Tl₆SeBr₂Cl₂ (C2/m) | r2SCAN+rVV10 | field gradient Vzz (Se): 9.01 ×10²¹ V/m² | field gradient's asymmetry (Se): 0.20 | field gradient Vzz (Br): -3.46 ×10²¹ V/m² | field gradient's asymmetry (Br): 0.63 | quadrupole coupling size (Br): 25.8 MHz | highest NQR line (Br): 13.7 MHz
Ta₄C₃ (R3̄m), with the lattice vectors of Hf₄C₃ | DFT (r2SCAN) | density of states within about 0.2 eV of the Fermi level: 0.273 states/eV per atom | shear modulus (Hill average): 119.1 GPa | Young's modulus (Hill average): 277.4 GPa | elastic constant C11: 342.4 GPa | elastic constant C12: 65.20 GPa | elastic constant C13: 43.54 GPa